Simulation summary

## La2N (P4/mmm, No. 123), cell parameters taken from La2O
r2SCAN results
ρλ perpendicular to the c-axis: 10.85 10⁻¹⁶ Ω m²
ρ × λ parallel to the c axis: 13.21 10⁻¹⁶ Ω m²

## Ca2LaY (P4mm)
r2SCAN results
ρλ perpendicular to the c-axis: 23.76 10⁻¹⁶ Ω m²
ρ × λ parallel to the c axis: 32.49 10⁻¹⁶ Ω m²

## Sr2MgAl (R3m, No. 160), cell parameters taken from Sr2MgZn
PBEsol results
ρλ perpendicular to the c-axis: 18.62 10⁻¹⁶ Ω m²
ρ × λ parallel to the c axis: 17.53 10⁻¹⁶ Ω m²

## Y2Sb (P4/nmm, No. 129)
PBEsol results
ρλ perpendicular to the c-axis: 14.51 10⁻¹⁶ Ω m²
ρ × λ parallel to the c axis: 71.67 10⁻¹⁶ Ω m²
ν_VRH: 0.256
polycrystalline longitudinal sound velocity: 4.425 km/s
S-wave velocity of the polycrystalline material: 2.533 km/s
elastic Debye temperature θ_D: 278.6 K